DFT results

Crystal & Symmetry & Method & Remark & Result \\
\hline
chalcopyrite CuAlTe$_2$ & - & r2SCAN + SOC & - & undoped Seebeck coefficient (900 K) -213 μV/K \\
InAl$_2$As$_3$ & #9 & r2SCAN + SOC & - & undoped Seebeck coefficient (best conducting, 900 K) -346 μV/K; undoped Seebeck coefficient (second, 900 K) -471 μV/K; undoped Seebeck coefficient (third, 900 K) -241 μV/K \\
Sb$_2$S$_3$ & #12 & r2SCAN + SOC & The undoped crystal's own electrons and holes change the coefficient by 10 μV/K or more up to 10¹⁸ per cm³ at 900 K, and the second set's often at heavier doping and lower temperature too. Those values hang on the gap, and on giving electrons and holes the same relaxation time. r2SCAN usually makes a gap too narrow. HSE06 gives these bands a gap of 1.69 eV & undoped Seebeck coefficient (900 K) -362 μV/K \\
BaAg$_2$SiSe$_4$ & #121 & r2SCAN + SOC & The undoped crystal's own electrons and holes change the coefficient by 10 μV/K or more up to 10¹⁸ per cm³ at 900 K, and the second set's often at heavier doping and lower temperature too. Those values hang on the gap, and on giving electrons and holes the same relaxation time. r2SCAN usually makes a gap too narrow. HSE06 gives these bands a gap of 1.21 eV & undoped Seebeck coefficient (a, 600 K) -259 μV/K; undoped Seebeck coefficient (a, 900 K) -189 μV/K; undoped Seebeck coefficient (c, 600 K) -269 μV/K; undoped Seebeck coefficient (c, 900 K) -187 μV/K \\